Simulation summary

r2SCAN+U predicts that CuCrF6 in P2221 has a cell volume V (16 atoms) of 169.1 Å³.
DFT (PBE) gives Y3NiAl3Ge2 in P-62m a cell volume V of 175.2 Å³ and a number of formula units Z of 1.
DFT (PBEsol) predicts that NaPb2ReO6 in Fm-3m has a cell volume V of 535.4 Å³, a number of atoms in the cell of 40 and a volume per atom of 13.39 Å³.
MACE-MPA-0 (machine-learned potential) gives BaZrO3 in I4/mcm a cell volume V (Z = 4) of 308.2 Å³.
r2SCAN meta-GGA predicts that Y3PtZn3Si2 in P-62m has a cell volume V (Z = 1) of 173.1 Å³.
PET-MAD-S 1.6 (machine-learned potential) predicts that Al2NP in R3m has a cell volume V (hexagonal axes, Z = 3) of 178.7 Å³.
HSE06 hybrid DFT predicts that BeAlPTe in R3m has a cell volume V (hexagonal axes) of 512.9 Å³ and a number of formula units Z of 6.
r2SCAN meta-GGA gives face-centered cubic Mo a cell volume V (4 atoms) of 63.68 Å³.
HSEsol predicts that Mg2HgZnSe2S2 in C2 has a cell volume V of 379.2 Å³, a number of formula units Z of 2 and a volume per atom of 23.70 Å³.
PET-MAD-S 1.6 (machine-learned potential) predicts that monoclinic HfO2 in P21/c has a cell volume V of 138.8 Å³ and a number of atoms in the cell of 12.
MS2 predicts that CaF2-type PtAl2 has a cell volume V (12 atoms) of 204.8 Å³.
DFT (PBEsol) gives AgCu4In in P-6m2 a cell volume V of 84.31 Å³ and a number of formula units Z of 1.
PET-OMAD-S (machine-learned potential) predicts that BaPdGe2 in R-3m has a cell volume V (hexagonal axes, Z = 3) of 277.4 Å³ and a volume per atom of 23.11 Å³.
r2SCAN+rVV10 predicts that In2VSe4 in P-3m1 has a cell volume V of 185.2 Å³ and a number of atoms in the cell of 7.
r2SCAN meta-GGA predicts that NiPd4Cu3 in Im-3m has a cell volume V (16 atoms) of 210.6 Å³.
PET-OMat-S (machine-learned potential) predicts that FeCu2Sn4 in I4/mmm has a cell volume V of 272.6 Å³, a number of formula units Z of 2 and a volume per atom of 19.47 Å³.
r2SCAN+rVV10 gives Rb in Im-3m a cell volume V (2 atoms) of 183.6 Å³.
r2SCAN meta-GGA gives γ-Ca2GeO4 a cell volume V (28 atoms) of 404.3 Å³.
DFT-LDA predicts that GaAl5N5Sb in P3m1 has a cell volume V (Z = 1) of 151.1 Å³.
r2SCAN meta-GGA gives NaCuSn2 in Cmcm a cell volume V of 381.0 Å³ and a number of atoms in the cell of 16.
MACE-MPA-0 (machine-learned potential) gives HfZrNi2Si4 in P4mm a cell volume V (8 atoms) of 120.5 Å³.
r2SCAN meta-GGA predicts that TiV3C2P2 in P3m1 has a cell volume V of 90.94 Å³ and a number of atoms in the cell of 8.
MS1 predicts that ZrNi2Si2 in I4/mmm has a cell volume V of 134.9 Å³ and a number of atoms in the cell of 10.
r2SCAN meta-GGA predicts that LiCrVO3 in Imm2 has a cell volume V (Z = 2) of 107.5 Å³ and a volume per atom of 8.960 Å³.
MACE-MPA-0 (machine-learned potential) gives Mo6SiAs in Pm-3 a cell volume V (Z = 1) of 120.9 Å³.
OFR2 predicts that Ni2Al3 in I4/mmm has a cell volume V (Z = 2) of 123.9 Å³.
DFT (PBEsol) predicts that Ca3Au3PSb2 in P-62m has a cell volume V (9 atoms) of 198.3 Å³ and a volume per atom of 22.03 Å³.
PET-OMAD-S (machine-learned potential) predicts that Mn3Ir in P63/mmc has a cell volume V of 89.98 Å³ and a number of atoms in the cell of 8.
DFT (PBEsol) gives Sr3MgIn2 in P2/m a cell volume V of 197.1 Å³, a number of formula units Z of 1 and a volume per atom of 32.85 Å³.
r2SCAN+rVV10 predicts that Na2SeO4 in Fddd has a cell volume V (Z = 16) of 1493 Å³.
r2SCAN meta-GGA gives TiNb4CN4 in C2/m a cell volume V (20 atoms) of 212.7 Å³.
r2SCAN+rVV10 predicts that NiS2 in P21/c has a cell volume V (6 atoms) of 98.80 Å³ and a volume per atom of 16.47 Å³.